DFT results

Formula & Space group & Functional & Result \\
\hline
FeOCl-type TiNBr & - & vdW-DF3-opt2 & unit-cell volume (Z = 2) 108.9 Å³ \\
Rh7Tl & Fm-3m & DFT-PBEsol & unit cell volume 459.2 Å³; number of atoms in the cell 32 \\
CeP5O14 & Pmna & r²SCAN+U & unit cell volume 1062 Å³; number of formula units Z 4; volume per atom 13.28 Å³ \\
Cs$_2$HgF$_4$ & I4/mmm & DFT-HSE06 & volume of the unit cell (14 atoms) 320.0 Å³ \\
Ba$_2$ZrTaO$_6$ & P4/mmm & DFT-PBEsol & cell volume (Z = 1) 140.5 Å³ \\
RhAl$_2$ & I4/mmm & DFT-PBEsol & unit cell volume (6 atoms) 83.52 Å³; volume per atom 13.92 Å³ \\
CoPt5 & Cmmm & EAM (force field) & unit cell volume (Z = 2) 171.8 Å³; volume per atom 14.31 Å³ \\
InSb$_2$Se$_4$Br & C2/m & r²SCAN0 & unit cell volume (32 atoms) 914.9 Å³ \\
BeSnAs2 & Pna21 & r²SCAN+rVV10 & conventional cell volume (16 atoms) 351.5 Å³ \\
Sn$_2$Pb$_2$CGe$_3$ & Pmm2 & DFT-PBEsol & volume of the conventional unit cell (Z = 1) 211.5 Å³ \\
Ba$_2$InBiO$_6$ & R$\bar{3}$ & DFT-r2SCAN & cell volume V (hexagonal axes) 454.7 Å³; number of formula units Z 3 \\
wolframite-type ScNbO4 & P2/c & DFT-r2SCAN & volume of the unit cell (12 atoms) 139.7 Å³; volume per atom 11.64 Å³ \\